{"formula": "a-Al0.68Hf0.19Si0.13O1.66", "xc": "r2SCAN+rVV10", "remark": "a learned potential made the glass", "dens. [g/cm³]": 4.392, "elastic modulus (E) [GPa]": 131.504, "mean cation coordination number": 4.716, "mean nearest-neighbour bond distance [Å]": 1.856, "E_form [eV per atom]": -3.264}
{"formula": "chalcopyrite BeSiAs2", "case": "phosphorus-for-silicon substitution, growth conditions giving the lowest defect formation energy", "xc": "r2SCAN with HSE06 band edges", "formation energy for EF in the middle of the band gap [eV]": 1.05}